r²SCAN predicts that ordered Mg₀.₉₃₇₅Zn₀.₀₆₂₅O (space group P4/mmm) (at 600 K) has a heat-carrier mean free path (median) of 29 nm, a κ-weighted median phonon speed of 5.5 km s⁻¹ and a median relaxation time τ of the heat carriers of 4.4 ps.

r2SCAN+rVV10 predicts that ordered In₀.₅Al₀.₅Sb (space group I4̄2d) (at 300 K) has a heat-carrier mean free path (median) of 670 nm, a κ-weighted median phonon speed of 2.1 km s⁻¹ and a median relaxation time τ of the heat carriers of 280 ps.

r²SCAN predicts that KGdPdO₃ (potassium gadolinium palladium oxide) (space group C2/m) (at 300 K) has a heat-carrier mean free path (median) of 28 nm, a κ-weighted median phonon speed of 2.8 km s⁻¹ and a median relaxation time τ of the heat carriers of 10 ps.

r2SCAN+rVV10 predicts that ZnMnAl4Se8 (space group P-4) (at 300 K) has a heat-carrier mean free path (median) of 100 nm, a κ-weighted median phonon speed of 2.3 km s⁻¹ and a median relaxation time τ of the heat carriers of 39 ps.